DFT results

P2_1/m TiS3(10-1) on Fd-3m Si(110), coincidence cell 4
functional: r2SCAN+rVV10
work of separation: 1.71 J/m²
minimum interfacial distance: 2.10 Å
interface dipole barrier: 0.433 eV

Pnma GeS(100) on R-3m RbSmO2(10-11), coincidence cell 2
functional: r2SCAN+rVV10
work of separation: 0.488 J/m²
minimum interfacial distance: 1.81 Å
interface dipole barrier: 2.72 eV

Ru(0001) on a rutile-structured SnO2(101) substrate
functional: r2SCAN+rVV10
remark: this method failed a lab check: a work of adhesion's change between two substrates
work of separation: 2.44 J/m²
Wad (capped at 2γ_metal): 2.44 J/m²
wetting angle θ: 104 degrees

P6_3/mmc MnTe(10-12) on Pmc2_1 AlGaN2(010) [wurtzite (10-10)]
functional: r2SCAN+rVV10
work of separation: 1.25 J/m²
minimum interfacial distance: 1.99 Å
interface dipole barrier: 0.124 eV

P2_1/c Pd7Se2(001) on P6_3/mcm Hf5Al3N(10-10)
functional: r2SCAN+rVV10
work of separation: 4.19 J/m²
minimum interfacial distance: 2.35 Å
contact potential difference Φ(Pd7Se2) − Φ(Hf5Al3N): 0.25 eV

P21/c SrNb2O6(101) on P42/mnm MgF2(101)
functional: r2SCAN+rVV10
work of separation: 0.87 J/m²
minimum interfacial distance: 2.01 Å
interface dipole barrier: -0.27 eV

P6_3mc MgTe(10-10) on Pbam Ca2SnO4(010)
functional: r2SCAN+rVV10
work of separation: 0.87 J/m²
minimum interfacial distance: 1.98 Å
interface dipole barrier: 1.01 eV

Im-3m Ta(100) on P63/m Nb3Se4(10-10)
functional: r2SCAN+rVV10
work of separation: 2.32 J/m²
minimum interfacial distance: 2.55 Å
contact potential difference Φ(Ta) − Φ(Nb3Se4): 0.45 eV

P-3m1 Sb2Te(0001) on C2/m Ni3Sn4(001)
functional: r2SCAN+rVV10
work of separation: 1.02 J/m²
minimum interfacial distance: 2.47 Å
contact potential difference Φ(Sb2Te) − Φ(Ni3Sn4): 0.02 eV

F-43m GaP(110) on Cmc2_1 Zn2PN3(100)
functional: r2SCAN+rVV10
work of separation: 0.949 J/m²
minimum interfacial distance: 1.75 Å
interface dipole barrier: 0.697 eV

Fd-3m Lu2Ti2O7(100) on P2/c ScNbO4(010)
functional: r2SCAN+rVV10
work of separation: 1.54 J/m²
minimum interfacial distance: 2.06 Å
interface dipole barrier: 0.27 eV

Cmc2_1 Ge2ON2(110) on F-43m ZnS(110)
functional: r2SCAN+rVV10
work of separation: 0.76 J/m²
minimum interfacial distance: 1.95 Å
interface dipole barrier: 0.70 eV

Fm-3m NbN(100) on R-3c AlF3(01-12)
functional: r2SCAN+rVV10
remark: this method failed a lab check: work of separation
work of separation: 0.55 J/m²

Li(110) on ZrSiO4(100) (zircon structure)
functional: r2SCAN+rVV10
remark: this method failed its lab check
work of separation: 1.09 J/m²
Wad (capped at 2γ_metal): 1.09 J/m²
wetting angle θ: 7 degrees

Cmc2_1 Mg2PN3(100) on P4_2/mnm SnO2(101)
functional: r2SCAN+rVV10
work of separation: 2.57 J/m²
minimum interfacial distance: 1.90 Å
interface dipole barrier: -3.07 eV

Pnma Co2Si(001) on R3m InSe(0001)
functional: r2SCAN+rVV10
remark: this method failed a lab check: work of separation
work of separation: 1.05 J/m²

I4/mmm In(101) on Fd-3m CoCr2O4(111)
functional: r2SCAN+rVV10
remark: this method failed a lab check: work of separation
work of separation: 1.32 J/m²

P4/nmm HfSiS(001) on F-43m GaAs(100)
functional: r2SCAN+rVV10
remark: this method failed a lab check: work of separation
work of separation: 0.32 J/m²

I-42d CuInSe2(101) on I4_1/amd ZrSiO4(100)
functional: r2SCAN+rVV10
work of separation: 0.367 J/m²
minimum interfacial distance: 2.24 Å
interface dipole barrier: 0.248 eV

P-6m2 WN(0001) on Fm-3m Cu(111), coincidence cell 2
functional: r2SCAN+rVV10
work of separation: 4.71 J/m²
minimum interfacial distance: 2.46 Å
contact potential difference Φ(WN) − Φ(Cu): 0.348 eV

R-3m Bi2Se3(0001) on I4/mmm SrO2(001)
functional: r2SCAN+rVV10
work of separation: 0.35 J/m²
minimum interfacial distance: 3.15 Å
interface dipole barrier: 0.04 eV

I4/mmm ZrAl3(001) on R-3m CuAlO2(01-12)
functional: r2SCAN+rVV10
remark: this method failed a lab check: work of separation
work of separation: 1.67 J/m²

Fd-3m NdMg2(100) on C2/m Ni3Sn4(001)
functional: r2SCAN+rVV10
work of separation: 2.19 J/m²
minimum interfacial distance: 2.57 Å
contact potential difference Φ(NdMg2) − Φ(Ni3Sn4): -1.31 eV

R-3m PtCoO2(0001) on P6_3/mmc BN(0001)
functional: r2SCAN+rVV10
remark: this method failed a lab check: work of separation
work of separation: 1.26 J/m²